With r2SCAN and r2SCAN+rVV10, we obtain for rhombohedral cesium germanium iodide [R3m] (remark: signs depend on the cell's orientation) a bare electronic contribution to r51 of -8.28 pm/V, a bare electronic contribution to r22 of 5.77 pm/V, a bare electronic contribution to r13 of -8.14 pm/V and a bare electronic contribution to r33 of -3.77 pm/V. With r2SCAN, we obtain for rhombohedral SrGa2As2O7 [R32] a Ga 4s orbital occupancy per atom of 0.5, a VBM-referenced center of mass of the occupied Ga 4s partial DOS of -6.10 eV, a Ga 4p orbital occupancy per atom of 0.8, a VBM-referenced center of mass of the occupied Ga 4p partial DOS of -3.67 eV, an As 4s orbital occupancy per atom of 1.3 and a VBM-referenced center of mass of the occupied As 4s partial DOS of -6.62 eV. Calculations on hexagonal Ti4AuC2Sb [P-6m2] with r2SCAN yield a formation enthalpy of -0.7 eV atom⁻¹. With r2SCAN+rVV10 with HSE06 band edges, we obtain for a magnesium-for-molybdenum substitution (MgMo) in 2H-molybdenum disulfide [P63/mmc] (remark: further charges may be stable) a ZPL energy for hole capture by the -2 charge state of 0.88 eV, a structural relaxation energy after a defect of charge -2 captures a hole of 0.03 eV, a luminescence band maximum for radiative capture of a hole by the defect with charge -2 of 0.85 eV and a photoluminescence linewidth at room temperature for recombination of a valence-band hole with the defect in charge state -2 of 0.10 eV. Calculations on TaGaAl [Cmcm] with r2SCAN yield a D(EF) with spin-orbit interaction of 0.28 per eV per atom. With r2SCAN shifted to the HSE06 gap + spin-orbit coupling, we obtain for monoclinic Ca3BiP [C2/c] a n∞ of 3.07, an electronic dielectric constant of 9.42, a RI at 589 nm of 4.01, a double refraction at long wavelengths of 0.078, a birefringence (λ = 589 nm) of 0.263 and a direct-transition absorption onset at α = 1 × 10⁴ cm⁻¹ of 1.29 eV. With r2SCAN, we obtain for an antimony-for-sulfur substitution (SbS) in tetragonal cesium hydrosulfide [I4/m] (substituted fraction x = 1/8) a lattice parameter a of 8.478 Å, a unit-cell edge length c of 9.209 Å, a d_avg (doped site to nearest atom) of 1.740 Å and an atomic volume change ΔΩ/Ω0 of 4.807 %. Calculations on cubic MnIn12 [Im-3] (under an applied pressure of 2 GPa) with r2SCAN yield a calculated band-gap energy of 0.0 eV. Calculations on trigonal HfHgS2 [P3m1] with HSE06 yield a calculated lowest direct bandgap of 0.817 eV. Calculations on CuAuAg4 [C2/m] with PBEsol yield a cell volume per atom of 16 Å³/atom. Calculations on tetragonal Ti2Co2Au [P4/mbm] with r2SCAN yield a Ti 3d partial density of states at the Fermi level per eV per Ti atom of 0.70, a Co 3d partial density of states at the Fermi level per eV per Co atom of 0.47 and an Au 5d partial density of states at the Fermi level per eV per Au atom of 0.053. Calculations on NiCoFeO4 [Imma] with r2SCAN+U yield a nickel phonon band centre of 254 cm⁻¹, a cobalt phonon band centre of 331 cm⁻¹, an iron phonon band centre of 269 cm⁻¹ and an oxygen phonon band centre of 477 cm⁻¹. With r2SCAN, we obtain for trigonal Ni2PdSb6 [P-31m] a bare intraband plasma frequency ħω_p of 3.67 eV, a lowest unscreened intraband plasma energy over electric-field directions of 3.30 eV, a lowest volume plasmon energy Ep of 16.24 eV, a plasmonic figure of merit −ε′/ε″ at 633 nm of 0.09, an opaque-surface solar absorptance α_sol of 35 % and a visible transmittance T_vis at a film thickness of 10 nm of 11 %. With r2SCAN + spin-orbit coupling, we obtain for free holes in orthorhombic SrNb8O14 [Pbam] (remark: The undoped crystal's own electrons and holes change the coefficient by 10 μV/K or more up to 10¹⁸ per cm³ at 300 K, up to 10²⁰ at 600 K and up to 10²¹ at 900 K, and the second set's often at heavier doping and lower temperature too. Those values, of which some even have their sign reversed, hang on the gap, and on giving electrons and holes the same relaxation time. r2SCAN usually makes a gap too narrow. HSE06 gives these bands a gap of 0.92 eV) a maximum PF/τ at room temperature of 11 ×10¹⁰ W/(m K² s), a maximum PF/τ at 600 K of 12 ×10¹⁰ W/(m K² s) and a maximum PF/τ at 900 K of 9.8 ×10¹⁰ W/(m K² s). Calculations on monoclinic La4Se3OAt4 [Cm] with optB88-vdW yield a calculated lowest direct bandgap of 2.054 eV. Calculations on B3O2F5 [P21/c] with HSE06 yield a calculated smallest direct gap of 10.72 eV.